Computed values

La2AgSi2 in C2/m, (20-1) surface, ending in Si over La by r2SCAN => outer atoms move out from slab middle (Si) -0.52 Å